First-principles data

According to r2SCAN, monoclinic Pd5Si (No. 12) has a mean distance from the Pd site to its 12 nearest neighbours of 2.792 Å.
According to r2SCAN, cubic SmRh3C (No. 221) has a resistivity rise at 300 K of 0.38 % per K, a resistivity at 77 K of 3.5 μΩ cm, a resistivity of 8nm wire along best of three axes at 300 K of 130 μΩ cm, a current weighted mean free path at 300 K of 38 nm, a Drude lifetime at 300 K of 36 fs and an electronic thermal conductivity by Wiedemann Franz at 300 K of 33 W/(m K).
At the r2SCAN level, monoclinic Cu3V4S8 (No. 8) shows a log moment slope with log volume of 0.49 and a hydrostatic bulk modulus of 84.9 GPa.
At the r²SCAN+U level, rhombohedral PbFe(BO3)2 (No. 148) shows a field gradient Vzz (Pb) of -7.74 ×10²¹ V/m², a field gradient's asymmetry (Pb) of 0.00, a field gradient Vzz (Fe) of -0.61 ×10²¹ V/m², a field gradient's asymmetry (Fe) of 0.00, a field gradient Vzz (B) of 2.71 ×10²¹ V/m² and a field gradient's asymmetry (B) of 0.00.
According to r2SCAN, tetragonal Fe2Al3 (No. 139) has a resistivity times mean free path along worst axis of 43.9 ×10⁻¹⁶ Ω m².
At the r2SCAN level, monoclinic BaV3NS4 (No. 6) shows a volume of 19.5 Å³/atom.
According to PBE0, a lithium–sodium defect pair (Li_{i}–Na_{Zn}) in wurtzite ZnO (No. 186) (remark: a level of Na_Zn may be missing) has a binding energy (positive if they attract) (Na_Zn(-1) + Li_i(+1) → Na_Zn–Li_i(0)) of 0.66 eV.
According to r²SCAN+U, hexagonal Sn5W8O22 (No. 176) has a hole mass (in the ab plane) of 2.8 m_e and a hole mass (along c) of 0.79 m_e.
According to r2SCAN, hexagonal Ta4SnC2P (No. 187) has a shear modulus of 105 GPa, a Young's modulus of 271 GPa, a Poisson ratio of 0.29, a density of 12.8 g/cm³, a hydrostatic bulk modulus of 211 GPa and a universal anisotropy index of 0.20.
At the r²SCAN-L level, Mo2Al (I4/mmm) shows an energy of formation of -0.17 eV/atom.
At the HSE06 level, triclinic KVI4 (No. 2) shows a sizes of the largest moments within atomic spheres (V) of 2.02 μB.
At the mBEEF level, tetragonal NiAu4 (No. 87) shows a density of states within about 0.2 eV of the Fermi level of 0.491 states/eV per atom.
According to HSE06, hexagonal Bi2Cr3O8 (No. 186) has a sizes of the largest moments within atomic spheres (Cr) of 2.28 μB and a sizes of the largest moments within atomic spheres (O) of 0.17 μB.
At the r2SCAN level, CuBe (Pm-3m) shows a bulk modulus of 156 GPa.
According to r2SCAN, cubic PaN2 (No. 225) has a net moment of 0.25 μB/atom.
At the SOGGA level, trigonal PdAu2Cu4Sn5 (No. 156) shows a density of states within about 0.4 eV of the Fermi level of 0.415 states/eV per atom.
According to r2SCAN, orthorhombic RhPdGe2 (No. 26) has a phonon energy below which half of the resistivity at 77 K lies of 9.1 meV.
According to r²SCAN+U+rVV10, triclinic KFe2PdI8 (No. 2) has a nearest neighbours (Fe–I) of 2.59 Å, a nearest neighbours (Pd–I) of 2.69 Å and a nearest neighbours (K–I) of 3.46 Å.
At the r2SCAN level, tetragonal Y2Ir4AlSi3 (No. 115) shows a bulk modulus of 186 GPa.
At the HSE06 level, rhombohedral Li7PaSe6 (No. 146) shows a computed band gap of 2.92 eV.
At the HSE06 level, neutral antisite selenium on the lead sublattice (Se_{Pb}) (next to 4 S and 2 Se) in orthorhombic Pb4S3Se (No. 42) (32-atom supercell) shows a computed widest gap near the Fermi level of 0.620 eV and a computed gap between filled and empty levels of 0.620 eV.
At the r²SCAN+rVV10 with HSE06 band edges level, S on Se's site in Mo2SeS3 (P3m1) (in the growth that favours it most) shows a formation energy with Fermi level at valence band top (charge 0) of -0.07 eV.
At the HSE06 level, a scandium–nitrogen defect pair (Sc_{Si}–N_{C}) in 4H-SiC (remark: at or just beyond a band edge in HSE06) shows a transition level above valence band (+1/0) of -0.02 eV and a transition level below conduction band (+1/0) of 3.16 eV.
At the r2SCAN level, a-Mo0.61Ti0.26Al0.13 (remark: a learned potential made the glass) shows a density of 7.668 g/cm³, a mean coordination of 12.7, a mean bond length of 2.872 Å and a formation energy of 0.0920 eV/atom.
According to r²SCAN with HSE06 band edges, zinc on the scandium site (Zn_{Sc}) in B-type Sc2O3 (No. 12) (4i site, fractional coordinates 0.47, 0, 0.18, growth regime where this defect forms most readily) has a formation energy with Fermi level in mid gap of 0.11 eV.
At the HSE06 level, rhombohedral InGa5Sb6 (No. 146) shows a computed widest gap near the Fermi level of 0.501 eV and a computed gap between filled and empty levels of 0.501 eV.
At the AM05 level, hexagonal Mn2CSb (No. 194) shows a volume of 12.5 Å³/atom.
According to r2SCAN, rhombohedral YInO3 (No. 167) has an electron mass (in the ab plane) of 0.52 m_e and an electron mass (along c) of 0.35 m_e.
According to r²SCAN with HSE06 band edges, a missing rubidium atom (v_{Rb}) in trigonal RbNaZn2P2 (No. 164) (defect formation energy minimized over growth conditions) has a formation energy with Fermi level in mid gap of 0.14 eV.
At the r2SCAN level, tetragonal Gd2Pt4ZnSi3 (No. 115) shows an electrons per atom (filled shells, Zn 3d) of 9.9, a band centre from the Fermi level (filled shells, Zn 3d) of -7.57 eV, an electrons per atom (filled shells, Si 3p) of 3.0 and a band centre from the Fermi level (filled shells, Si 3p) of -4.12 eV.
At the r²SCAN+U+rVV10 level, monoclinic KCuFeCl5 (No. 15) shows a Curie Weiss temperature of 77 K.
According to r²SCAN+rVV10 with HSE06 band edges, Fm-3m PbS(100) on Pnma Sb2Se3(100) has a valence offset (film less substrate) of 1.04 eV.